DFT results

## CsTl2SF (P21/m)
HSE06 results
theoretical band gap: 1.52 eV

## Mg5Pd2Pt (Pbam)
r2SCAN results
theoretical band gap: 0.00 eV

## CaCeCuS4 (P21/m)
HSE06 results
theoretical band gap: 0.00 eV

## YIrAl (P-62m)
HSE06 results
theoretical band gap: 0.00 eV

## GaAlN2 (P3m1)
HSE06 results
theoretical band gap: 4.20 eV

## K3NpPu2O9 (P-3m1)
HSE06 results
theoretical band gap: 2.23 eV

## Suzuki-type Na6MnCl8
HSE06 results
theoretical band gap: 5.41 eV

## CaNi3ZnAl (P2/m), -1.5% uniaxial deformation along [100]
HISS results
theoretical band gap: 0.00 eV

## L10 titanium aluminide
r2SCAN results
theoretical band gap: 0.00 eV
lab value: TiAl (phase not stated): band gap 0 eV (metallic, no gap)

## AgTaWMo (Cmm2)
HSE06 results
theoretical band gap: 0.00 eV

## Hf2TiSnTe6S2 (P2/m)
TM results
theoretical band gap: 0.00 eV

## Fr2Ag3Au3S4 (P-1)
DD-PBE0 results
theoretical band gap: 2.79 eV

## Pb4GeSe4Te (R3m)
HSE06 results
theoretical band gap: 0.66 eV

## YCCl (C2/m)
r2SCAN results
theoretical band gap: 0.00 eV
lab value: band gap 0 eV (a metal, no gap)

## AgIn8Bi2 (C2/m), -3.6% biaxial strain in the (100) plane, other dimensions held
PBEsol results
theoretical band gap: 0.00 eV

## Sr4ZnIn (P4/mmm)
SG4 results
theoretical band gap: 0.00 eV